Simulation summary

Crystal, Symmetry, Theory, Remark, Result
monoclinic IrBiP, "P2_1/c, monoclinic", r2SCAN, -, constant-volume heat capacity at 50 K 20.4 J/(mol K); constant-volume heat capacity at 100 K 42.6 J/(mol K); constant-volume heat capacity at 200 K 61.5 J/(mol K); constant-volume heat capacity at 298 K 68.1 J/(mol K); constant-volume heat capacity at 600 K 72.9 J/(mol K); constant-volume heat capacity at 1000 K 74.1 J/(mol K)
amorphous germanium-selenium (28 at.% Ge and 72 at.% Se), -, r2SCAN+rVV10, a learned potential made the glass, S_vib(300 K) 4.81 k_B per atom; zero-point energy 28.5 meV/atom
orthorhombic Pd3Si, "Pnma, orthorhombic", r2SCAN, -, constant-volume heat capacity at 50 K 29.6 J/(mol K); constant-volume heat capacity at 100 K 61.2 J/(mol K); constant-volume heat capacity at 200 K 85.2 J/(mol K); constant-volume heat capacity at 298 K 92.4 J/(mol K); constant-volume heat capacity at 600 K 98.0 J/(mol K); constant-volume heat capacity at 1000 K 99.2 J/(mol K)
ThReCl, P-3m1, r2SCAN+rVV10, -, hull distance 0.0 meV/atom; cohesive energy E_c 6.35 eV per atom; total density of states (TDOS) at E_F 0.52 per eV per atom; bare electronic specific heat coefficient γ 3.66 mJ/(mol K²); ρ_calc 9.52 g/cm³; E_form (SOC) -1.113 eV per atom
monoclinic HfZrS3, "C2/m, monoclinic", r2SCAN, -, hull distance 8 meV/atom; cohesive energy E_c 6.00 eV per atom; total density of states (TDOS) at E_F 0.43 per eV per atom; bare electronic specific heat coefficient γ 5.10 mJ/(mol K²); ρ_calc 6.02 g/cm³; E_form (SOC) -1.816 eV per atom
tetragonal SrLa2Te4, "I-42d, tetragonal", r2SCAN+rVV10, -, vib. entropy (50 K) 54.6 J/(mol K); vib. entropy (100 K) 140.7 J/(mol K); vib. entropy (200 K) 251.3 J/(mol K); vib. entropy (298 K) 318.5 J/(mol K); vib. entropy (600 K) 439.6 J/(mol K); vib. entropy (1000 K) 528.5 J/(mol K)
tetragonal AgIn2SbTe2, "I-4m2, tetragonal", r2SCAN+rVV10, -, vib. entropy (50 K) 66.0 J/(mol K); vib. entropy (100 K) 135.0 J/(mol K); vib. entropy (200 K) 226.2 J/(mol K); vib. entropy (298 K) 283.8 J/(mol K); vib. entropy (600 K) 387.0 J/(mol K); vib. entropy (1000 K) 463.2 J/(mol K)
orthorhombic CoPt2NiAl4, "Pmmm, orthorhombic", PBEsol+DMFT, -, γ 15.816 mJ/(mol K²)
tetragonal Ti3Ni12Al, "P4/mmm, tetragonal", r2SCAN, -, hull distance 1 meV/atom; cohesive energy E_c 5.05 eV per atom; total density of states (TDOS) at E_F 0.36 per eV per atom; bare electronic specific heat coefficient γ 13.4 mJ/(mol K²); ρ_calc 8.06 g/cm³
tetragonal TlSn2Cl5, "I4/mcm, tetragonal", r2SCAN+rVV10, -, vib. entropy (50 K) 80.8 J/(mol K); vib. entropy (100 K) 172.0 J/(mol K); vib. entropy (200 K) 292.8 J/(mol K); vib. entropy (298 K) 368.8 J/(mol K); vib. entropy (600 K) 506.4 J/(mol K); vib. entropy (1000 K) 607.2 J/(mol K)
tetragonal Pd6InSn, "P4/mmm, tetragonal", r2SCAN, -, hull distance 17 meV/atom; cohesive energy E_c 4.27 eV per atom; total density of states (TDOS) at E_F 0.63 per eV per atom; bare electronic specific heat coefficient γ 11.84 mJ/(mol K²); ρ_calc 11.31 g/cm³; E_form (SOC) -0.480 eV per atom
tetragonal CsK2Ag2Cl7, "I4/mmm, tetragonal", r2SCAN+rVV10, -, hull distance 11 meV/atom; cohesive energy E_c 3.02 eV per atom; total density of states (TDOS) at E_F 0.19 per eV per atom; bare electronic specific heat coefficient γ 5.3 mJ/(mol K²); ρ_calc 3.43 g/cm³